Calculated properties

At the r²SCAN level, Cu3Au3Ga (P63/m) shows an absolute value of eQV_zz/h at the gallium nucleus of 4.15 MHz and a highest ν_NQR(Ga) of 2.07 MHz. According to r²SCAN, LaCu2Al4Si (Pmm2) has an unscreened Drude plasma energy of 4.15 eV, a lowest unscreened intraband plasma energy over electric-field directions of 2.04 eV, a lowest plasmon energy ħω_pl of 14.62 eV, a solar absorptivity of the opaque material of 39 %, a luminous transmittance of a 10 nm thick film of 17 % and a width of the hyperbolic region of 0.00 eV. According to r²SCAN, VMn2Ru (F-43m) has a magnetic moment of 0.53 μB per atom. At the r²SCAN level, a (100) slab of Ti2NbCN2 (I4mm) (film thickness 4.6 Å) shows a γ_surf of 3.18 J/m2.